ZrH2S (R3m) / r2SCAN / mh (∥ ab) 0.16 mₑ / hole mass parallel to the c-axis 2.5 mₑ
monoclinic CaCo₃(P₂O₇)₂ (101̄) surface (P2₁/c), top layer half a layer of O, then Co, O (out of PO), O, P (out of PO), half a layer of O and O / r2SCAN+U / magnetic moment within the atomic spheres of the uppermost Co atoms 2.43 μ_B
cubic NaRa₂PuO₆ (Fm3̄m) / r2SCAN+U / closest Pu–O contact distance 2.00 angstrom / closest Na–O contact distance 2.33 angstrom / closest Ra–O contact distance 3.06 angstrom
tetragonal Zr₂TaRu₅Si₂ (P4/mbm) / r2SCAN (remark: metallic, and in good metals electrons carry most of the heat) / bulk-to-shear modulus ratio 2.20 / longitudinal wave speed cL 6.16 km s⁻¹ / vt 3.28 km s⁻¹ / mean sound velocity vm 3.66 km s⁻¹ / T_Debye 438 K / κ_min 1.1 W/m-K
2H-tungsten disulphide, titanium-for-tungsten substitution / r2SCAN / acceptor ionization energy (0/−1) 0.09 eV / double acceptor level (−1/−2) above Ev 0.48 eV
LaCuAsF (P4/nmm) / r2SCAN / optical dielectric constant (real part, 633 nm) 16 / imaginary part of the relative permittivity at 633 nm 10
Gd3O4 (P-3m1) / r2SCAN / theoretical density 8.39 g/cm^3 / decomposition energy (negative if stable) 39 meV/atom / cohesion energy 6.85 eV per atom / electronic density of states at the Fermi level N(EF) 0.03 per eV per atom
rhombohedral Zr₂Fe₃Co (112̄3) surface (R3̄m) / r2SCAN / specific surface energy 2.3 J/m^2
orthorhombic gallium sesquisulfide (Imm2), bands: hse06, direction: fastest, kelvin: 600, field: 100, length: 50 / ensemble Monte Carlo (on r2SCAN's valleys corrected by HSE06) / MC-simulated electron mobility μn along the applied field at T = 600 K 150 cm2/V·s
ZrNI (R-3m), at 600 K / r2SCAN+rVV10 / median speed of the phonons responsible for heat conduction along the hardest heat-flow direction 1.7 km s⁻¹ / median heat-carrier lifetime in the least thermally conductive direction 61 ps
LaFeN3 (P-1) / r2SCAN / theoretical Eg 0.0 eV
orthorhombic Y₃Pt₂Ag (Cmmm) / r2SCAN / closest Y–Pt contact distance 2.99 angstrom / closest Y–Ag contact distance 3.06 angstrom
monoclinic Sr₄Bi₂O₉ (P2₁/c) / r2SCAN / theoretical minimum direct energy gap 1.50 eV / theoretical Eg (with SOC) 1.52 eV
MgZrO3 (R-3), at 300 K / r2SCAN / phonon frequency below which 50% of the heat is carried for a grain size of 100 nm 99 cm-1 / phonon frequency below which 90% of the heat is carried for a grain size of 100 nm 298 cm-1
U2Ti (P6/mmm) / PBEsol with spin–orbit coupling / ħω_max 36 meV
monoclinic Rb₂S₂O₃·H₂O (C2/m) / r2SCAN (remark: has imaginary modes) / most negative vibrational frequency of the lattice -148 cm-1 / phonon cutoff frequency 3780 cm-1 / highest longitudinal-optic mode frequency at the Brillouin zone centre 3780 cm-1
triclinic caesium niobate (P1̄) / r2SCAN / theoretical Eg 3.9 eV
monoclinic Ba₂GeAs₂ (010) surface (P2₁/c), top layer Ba, then Ba and 2 As / r2SCAN+rVV10 / direction-averaged surface stress (tensile positive) 0.4 N/m
rhombohedral Ti₄MnSe₈ (R3̄m), antimony-for-selenium substitution (3-fold site), 1/16 substitution / r2SCAN / N(E) within ~0.4 eV of EF 0.487 states/eV per atom / spin polarization near the Fermi level -7.12 % / net spin magnetization integrated over the cell 8.615 μ_B / highest spin moment of any atom 4.143 μ_B
hexagonal ScCo₃GeC (P6/mmm) / r2SCAN / volume 11 Å³/atom
MgGa2SiN4 (I-42m), at 9 GPa / r2SCAN / softest optical mode frequency at q = 0 (negative if unstable) 218.2 cm-1 / average high-frequency dielectric constant 4.680 / long-wavelength index of refraction (isotropic average) 2.163 / birefringence Δn (ne − no) 0.017
trigonal BaNbAsO₆ (P312) / r2SCAN / effective mass of electrons 0.81 mₑ
Ni8RuTe8 (Fm-3m) / HSE06 / theoretical Eg 0.0 eV
trigonal CaLaPt₂Zn₂ (P3̄m1) / r2SCAN / EFG tensor eigenvalue Vzz for Ca -0.92 ×10²¹ V/m² / EFG asymmetry parameter η at the Ca site 0.00 / magnitude of e²qQ/h at the Ca site 0.909 MHz / highest pure quadrupole resonance frequency of calcium 0.195 MHz / EFG tensor eigenvalue Vzz for La -7.03 ×10²¹ V/m² / EFG asymmetry parameter η at the La site 0.00
CeAu2Cd (Fm-3m) / r2SCAN / ⟨q_Bader⟩(Ce) 1.61 e / ⟨q_Bader⟩(Au) -0.94 e / ⟨q_Bader⟩(Cd) 0.26 e
tetragonal Ca₂Pt₃PdAl₄ (P4̄m2), gold-for-platinum substitution (4-fold site), 1/12 substitution / r2SCAN / length of lattice vector a 4.317 angstrom / lattice constant c 10.10 angstrom / avg. dopant–NN distance (4 neighbors) 2.557 angstrom / lattice volume change on a per-atom basis 0.568 %
rhombohedral Pb₄Bi (R3̄m) / optB86b-vdW / formation energy 0.0 eV per atom
rhombohedral CaZrN₂ (R3̄m) / G₀W₀@r2SCAN (with r2SCAN's spin-orbit coupling added) / theoretical minimum direct band gap (G0W0+SOC) 2.16 eV / theoretical direct QP gap minus fundamental QP gap (G_0W_0, SOC included) 0.69 eV
CsK2Sb (Fm-3m), interstitial H / r2SCAN+rVV10 with HSE06 band edges (remark: further charges may be stable) / 300 K emission peak width (FWHM) for capture of a VBM hole by the -1 charge state 0.42 eV
Cu(001) on AlF3(01−12) (rhombohedral trifluoride structure) / r2SCAN+rVV10 (remark: this method failed a lab check: a work of adhesion's change between two substrates) / work of interfacial separation per unit area 0.41 J/m^2 / work of adhesion (lesser of the work of separation and twice the metal surface energy) 0.41 J/m^2 / wetting angle 143 degrees
AgIrF5 (C2/c) / r2SCAN / ⟨q_Bader⟩(Ag) 0.90 e / ⟨q_Bader⟩(Ir) 2.15 e / ⟨q_Bader⟩(F) -0.61 e
monoclinic ZnTa₂(P₂O₇)₃ (P2₁/c) / r2SCAN / E_above_hull 0.0 meV/atom / cohesion energy 5.75 eV per atom / theoretical density 3.97 g/cm^3 / formation enthalpy with spin-orbit coupling -2.499 eV per atom